Simulation summary

Ba<sub>2</sub>ScVN<sub>4</sub> in P4mm
functional: DFT-PBE
cell volume: 133.0 Å³
number of formula units Z: 1
volume per atom: 16.63 Å³

RbMgP in P4/nmm
functional: PET-OMAD-S (machine-learned potential)
cell volume (Z = 2): 156.9 Å³

WTiN in Pmn2<sub>1</sub>
functional: BLYP
cell volume: 75.93 Å³
number of formula units Z: 2

Cu<sub>2</sub>HgSiS<sub>2</sub>Se<sub>2</sub> in P1
functional: hybrid DFT (HSE06)
cell volume (Z = 1): 168.5 Å³

ZrTaGa<sub>4</sub> in C2/m
functional: DFT (r2SCAN)
cell volume (Z = 4): 401.8 Å³

Li<sub>2</sub>AgAl<sub>3</sub>Te<sub>6</sub> in P31m
functional: DFT (r2SCAN)
cell volume: 321.8 Å³
number of formula units Z: 1
volume per atom: 26.82 Å³

RbO<sub>3</sub>Cl in R3m
functional: DFT-PBEsol
cell volume (hexagonal axes, Z = 3): 259.0 Å³

trigonal AgC<sub>2</sub>N<sub>3</sub> in P3<sub>1</sub>21
functional: DFT (r2SCAN)
cell volume: 257.5 Å³
number of atoms in the cell: 18

Mg<sub>5</sub>CdTe<sub>2</sub>O<sub>12</sub> in P1
functional: PBE0
cell volume: 229.0 Å³
number of formula units Z: 1

Pb<sub>6</sub>SeTe<sub>5</sub> in P2/m
functional: GFN1-xTB (tight binding)
cell volume: 352.4 Å³
number of formula units Z: 1

NbSb<sub>6</sub>O<sub>12</sub> in R-3
functional: DFT (r2SCAN)
cell volume (hexagonal axes, 57 atoms): 912.6 Å³

MgBe<sub>3</sub>Se<sub>4</sub> in P-43m
functional: SOGGA
cell volume: 151.6 Å³
number of formula units Z: 1